DFT results

Compound	Space group	Case	Method	Remark	Result
Ta (100)/Ba$_{2}$HfS$_{4}$ (001)	-	-	r²SCAN+rVV10	-	minimum interfacial distance 2.45 Å; interface dipole barrier 1.71 eV
Zr$_{3}$CoRu$_{2}$	P4/mmm, #123	-	DFT (r2SCAN)	-	ħω_p 4.26 eV; rms electron group velocity at E$_{F}$ 5.07 ×10⁵ m/s; product of electrical resistivity ρ and carrier mean free path λ 15.2 ×10⁻¹⁶ Ω m²; lowest Drude plasma frequency 4.04 eV; maximum plasma energy ħω_p 4.37 eV; ρλ product along the best axis 15.0 ×10⁻¹⁶ Ω m²
PdCu	R$\bar{3}$m, #166	-	DFT (r2SCAN)	-	principal EFG component V$_{zz}$ at the Pd site 0.73 ×10²¹ V/m²; EFG asymmetry parameter η at the Pd site 0.00; unsigned quadrupole coupling constant (QCC) of Pd 11.7 MHz; position of the highest-frequency peak in the palladium NQR spectrum 3.50 MHz; principal EFG component V$_{zz}$ at the Cu site -1.73 ×10²¹ V/m²; EFG asymmetry parameter η at the Cu site 0.00
Rb2CuBr4	P4/mmm	-	r²SCAN+rVV10	-	formation energy -1.31 eV/atom
RbSiS$_{3}$	P$\bar{1}$, #2	-	r²SCAN+rVV10	-	electron effective mass m$_{n}$* (density of states) 1.5 m0; N$_{C}$ (300 K) 4.6e+19 cm⁻³; spacing of the two lowest CBs 0.48 eV; effective mass (holes) 1.4 m0; m$_{h}$* (DOS) 2.2 m0; 300 K effective density of valence-band states N$_{V}$ 8.4e+19 cm⁻³
Ti$_{3}$AlC$_{2}$ (0001)/ScS (100)	-	-	r²SCAN+rVV10	-	interfacial work of separation 2.52 J/m²; minimum interfacial distance 2.55 Å; work function of Ti$_{3}$AlC$_{2}$ minus that of ScS 2.07 eV
Pa$_{4}$PuO$_{10}$	R$\bar{3}$m, #166	-	DFT (r2SCAN)	-	J$_{s}$ 0.46 T; P(E$_{F}$) 93 %
Na$_{2}$UTaO$_{6}$	P4mm, #99	-	r²SCAN+U	-	6d orbital population per U atom (occupied states) 1.7; occupied U 6d band center relative to the valence band maximum -4.16 eV; 5f orbital population per U atom (occupied states) 2.6; occupied U 5f band center relative to the valence band maximum -1.68 eV; 5d orbital population per Ta atom (occupied states) 2.4; occupied Ta 5d band center relative to the valence band maximum -4.38 eV
La$_{4}$YAu$_{5}$	P4/mmm, #123	-	DFT (r2SCAN)	-	real part of the dielectric constant at a wavelength of 633 nm -4.5; optical dielectric constant (imaginary part, 633 nm) 16
In0.8125Al0.1875As0.5625P0.4375/In0.9375Ga0.0625P on In0.9375Ga0.0625P(110)	-	-	HSE06+SOC	-	conduction band offset (In$_{0.9375}$Ga$_{0.0625}$P relative to In$_{0.8125}$Al$_{0.1875}$As$_{0.5625}$P$_{0.4375}$) -0.032 eV; valence band offset (In$_{0.8125}$Al$_{0.1875}$As$_{0.5625}$P$_{0.4375}$ relative to In$_{0.9375}$Ga$_{0.0625}$P) 0.229 eV; computed band gap E$_{g}$ of In$_{0.8125}$Al$_{0.1875}$As$_{0.5625}$P$_{0.4375}$ 1.215 eV; computed band gap E$_{g}$ of In$_{0.9375}$Ga$_{0.0625}$P 1.411 eV
Ta$_{3}$Ir$_{4}$Al	P4/mmm, #123	-	DFT (r2SCAN)	-	average volume per atom 15.4 A^3/atom
Sc$_{4}$AsSe$_{4}$(110)	I4/m, #87	Se termination above Sc and Se	DFT (r2SCAN)	-	specific surface energy 0.95 J/m²
Ni$_{6}$Ge$_{2}$Si	P$\bar{6}$2m, #189	-	PBEsol+DMFT	-	computed electronic band gap 0.00 eV
BaSI	Immm	-	PBEsol+D3	-	effective mass of electrons 0.79 m0
Zr$_{5}$Ru$_{6}$Sb	Immm, #71	-	DFT (r2SCAN)	-	C$_{44}$ 79.1 GPa; C$_{55}$ 90.2 GPa; C$_{66}$ 78.1 GPa
Bi2SiO5	Cmc21	O vacancy, site 8b at 0.25 0.49 0.22	hybrid DFT (HSE06)	further charges may be stable	(2+/0) defect level above the top of the valence band 2.58 eV; (2+/0) defect level below the bottom of the conduction band 1.45 eV
Nb$_{5}$AlSn$_{2}$	I4/mcm, #140	-	DFT (r2SCAN)	-	ħω_p 2.91 eV; rms electron group velocity at E$_{F}$ 3.18 ×10⁵ m/s; product of electrical resistivity ρ and carrier mean free path λ 20.6 ×10⁻¹⁶ Ω m²; lowest Drude plasma frequency 2.49 eV; maximum plasma energy ħω_p 3.60 eV; ρλ product along the best axis 15.6 ×10⁻¹⁶ Ω m²
monoclinic ZrO2	P21/c	Mg on Zr's site next to Ta on Zr's site	DFT (r2SCAN)	the host may rearrange around Mg_Zr–Ta_Zr(+1)	pair binding energy (positive if bound) for Mg$_\text{Zr}^{×}$ + Ta$_\text{Zr}^{•}$ ⇌ (Mg$_\text{Zr}$-Ta$_\text{Zr}$)$^{•}$ 0.13 eV
Hf$_{2}$Si/Si (001) contact, with interfacial Sb	-	-	DFT (r2SCAN)	-	γ$_{int}$ 1.18 J/m²
AgSbTe2	C2/m	(010) surface, 8.6 Å film	revTPSS	-	conduction band minimum below the vacuum level 4.06 eV
C$_{22}$H$_{17}$As	P2$_{1}$, #4	-	r²SCAN+rVV10	-	formation energy 0.06 eV/atom
La$_{5}$Mo$_{2}$O$_{12}$	P1, #1	at 600 K	r²SCAN+U	-	upper cut-off frequency enclosing 50% of the integrated spectral thermal conductivity κ(ω) for 100 nm grains 58 cm^-1; upper cut-off frequency enclosing 90% of the integrated spectral thermal conductivity κ(ω) for 100 nm grains 172 cm^-1
Fe$_{5}$Pt$_{4}$Ni	P4/mmm, #123	-1.5% uniaxial strain along [001]	DFT (PBEsol)	-	length of lattice vector a 2.671 Å; unit-cell edge length c 18.03 Å; calculated density 14.44 g/cm^3; mean nearest-neighbor separation 2.594 Å; d$_{min}$(Fe–first shell) 2.477 Å; longest Fe–X distance (X = first-shell neighbor) 2.671 Å
LiBaVF$_{6}$	C2, #5	-	r²SCAN+SOC	-	μ$_{orb}$ of V (spins ∥ b) -0.039 Bohr magnetons
BaScPt$_{2}$Ga$_{2}$	P$\bar{3}$m1, #164	-	DFT (r2SCAN)	-	reflectance dip wavelength 520 nm; reflectivity at the dip wavelength 44 %
ordered Ge$_{0.05}$Si$_{0.95}$C	Pm, #6	-	hybrid DFT (HSE06)	-	computed E$_{gap}$ with SO coupling 3.06 eV
Ce$_{2}$UAs$_{2}$N$_{2}$	C2/m, #12	-	DFT (r2SCAN)	-	unsigned quadrupole coupling constant (QCC) of N 0.425 MHz; position of the highest-frequency peak in the nitrogen NQR spectrum 0.364 MHz
MgPdAu$_{2}$	P4/mmm, #123	-	DFT (r2SCAN)	-	phonon energy at which the cumulative resistivity at 77 K reaches 50% of its total 9.8 meV
Hf3TiSb2	Immm	-	DFT (r2SCAN)	-	principal EFG component V$_{zz}$ at the Ti site -4.53 ×10²¹ V/m²; EFG asymmetry parameter η at the Ti site 0.06; unsigned quadrupole coupling constant (QCC) of Ti 27.1 MHz; position of the highest-frequency peak in the titanium NQR spectrum 5.80 MHz; principal EFG component V$_{zz}$ at the Sb site 1.70 ×10²¹ V/m²; EFG asymmetry parameter η at the Sb site 0.06
Sc$_{4}$ZrPt$_{5}$	P4/mmm, #123	-	DFT (r2SCAN)	-	perceptual lightness L* 80; a* -7; b* coordinate in CIELAB colour space 43; C* 44
Re$_{3}$Se$_{4}$Cl	P$\bar{1}$, #2	-	r²SCAN+rVV10	-	effective mass of electrons 1.80 m0
Sr$_{3}$SiO(100)	Pnma, #62	3.5 Å film	DFT (PBEsol)	-	conduction band minimum below the vacuum level 2.40 eV